Simulation summary

We ran r²SCAN on Sc6NiGa3 (#11) and found that its energy above the hull (EAH) is 98 meV atom⁻¹, its cohesive energy is 4.22 eV/atom, its DOS at the Fermi level is 0.68 per eV per atom, its γ_band is 16.1 mJ/(mol K²) and its mass per unit volume is 4.59 g/cc.